W4U4Li2O25 (No. 15) by DFT (r2SCAN) → 2p orbital population per O atom (occupied states) 4.6, oxygen 2p band centre (filled states only, valence band top at zero) -2.31 eV
Ti3N (No. 167) by DFT (r2SCAN) → B0 167 GPa
KZnPuBr6 (P-31c) by r²SCAN+U → fully spin-polarised energy range at the top of the valence band 1.05 eV, fully spin-polarised energy range at the bottom of the conduction band 1.21 eV
CdNpBr6 (C2/m) by r²SCAN+rVV10 → 4d orbital population per Cd atom (occupied states) 10, cadmium 4d band centre (filled states only, valence band top at zero) -7.58 eV, 6d orbital population per Np atom (occupied states) 2.2, 5f orbital population per Np atom (occupied states) 3.9, neptunium 5f band centre (filled states only, valence band top at zero) -0.67 eV, 4p orbital population per Br atom (occupied states) 5.3
CaN2Cl2 (No. 12) by r²SCAN+rVV10 → 2p orbital population per N atom (occupied states) 3.0, nitrogen 2p band centre (filled states only, valence band top at zero) -3.55 eV, 3p orbital population per Cl atom (occupied states) 5.7, chlorine 3p band centre (filled states only, valence band top at zero) -0.86 eV
Ge1−xSnx (x = 0.756) (No. 227), random-alloy phase by DFT (r2SCAN) → energy of mixing 36.6 meV per atom, enthalpic interaction parameter 0.198 eV per shared site, ρ_calc 5.57 g/cc, excess volume relative to Vegard's law 0.1 %
CoKO2 (No. 122) by r²SCAN+U → largest sphere-integrated spin magnetic moment 2.74 μB, average spin splitting in the highest 1 eV of occupied states 0.014 eV, avg. spin splitting (CBM to CBM + 1 eV) 0.003 eV, energy change from the most favourable altermagnetic order to the most favourable competing order 62 meV per magnetic atom
Ba(SCN)Cl (P21/m) by DFT (r2SCAN) → electric field gradient (EFG) Vzz at barium nuclei -5.51 ×10²¹ V/m², Ba quadrupolar asymmetry parameter ηQ 0.69, Ba NQCC (absolute value) 31.4 MHz, highest-frequency Ba NQR line 16.9 MHz, electric field gradient (EFG) Vzz at carbon nuclei -3.55 ×10²¹ V/m², C quadrupolar asymmetry parameter ηQ 0.19
TaCu2AgSe4 (No. 111), V_Ag, in the growth limit that most favours this defect by r²SCAN+rVV10 with HSE06 band edges (remark: further charges may be stable) → E_f(q = -1, EF = E_VBM) 1.30 eV
rutile SnO2 (P42/mnm), Ta on Sn's site next to a vacancy of Sn by DFT (r2SCAN) (remark: Ta_Sn–v_Sn can rearrange into a lower defect) → charge-state transition level (2-/3-) referenced to the VBM 1.36 eV
SrCo2SbN (Cmcm) by DFT (r2SCAN) → shortest Co–N bond length 1.73 angstrom, shortest Co–Sb bond length 2.63 angstrom, shortest Sr–N bond length 2.77 angstrom
Fe50Co31B13C6 glass by DFT (r2SCAN) (remark: a learned potential made the glass; this method failed its lab check) → κ_lat at T = 300 K 0.91 W/mK
Mo3S4Se2 (No. 156), at the lattice parameters of Zr3S4Se2 by rVV10 → lowest zone-centre optic mode frequency (negative when imaginary) 12.67 cm-1
InZnAgSe3 (No. 8) by DFT (r2SCAN) → Zn-site bond length averaged over the 4 nearest neighbours 2.467 angstrom
ZnPb3STe2Se (No. 6) by DFT-PBEsol → longitudinal acoustic velocity (polycrystalline average) 2.670 km s⁻¹, transverse wave speed cT in a polycrystalline solid 1.455 km s⁻¹, θD^el 156.4 K
AgSiBO4 (No. 82) by DFT (r2SCAN) → largest component of the Pockels tensor 0.72 pm/V, (n³r)_max 3.77 pm/V, maximum n³r/ε with ε along the applied field 0.58 pm/V